## PbSnS3 (Pnma), (010) surface, 7.8 Å film
DFT (LDA) results
surface electron affinity (EA): 4.2 eV

## (211)-oriented YCu2O4 surface (I41/a), top layer Cu, then O, from the bulk band edges
DFT (r2SCAN) results
surface electron affinity (EA): 4.8 eV

## BiGaO3 (Pcca), (012) surface, ending in 2 O over BiGa, from the bulk band edges
hybrid DFT (HSE06) results
surface electron affinity (EA): 3.9 eV

## (110)-oriented Fe2O(SO4)2 surface (C2/m), top layer a half-occupied layer of O, then O, S, a half-occupied layer of O and Fe, from the bulk band edges
hybrid DFT (HSE06) results
surface electron affinity (EA): 6.0 eV

## (10-11)-oriented Ce2N2Se surface (P-3m1), 12.1 Å film
DFT-PBEsol results
surface electron affinity (EA): 1.9 eV

## (010)-oriented MgSnZn2O4 surface (Cm), 6.7 Å film
DFT (LDA) results
surface electron affinity (EA): 2.8 eV

## (100)-oriented Ca4BiPO surface (I4mm), top layer Ca4BiPO, then Ca4BiPO, from the bulk band edges
hybrid DFT (HSE06) results
surface electron affinity (EA): 2.1 eV

## ZrSn2S6 (P-31m), 2D form, 1 layer
mTASK results
surface electron affinity (EA): 5.3 eV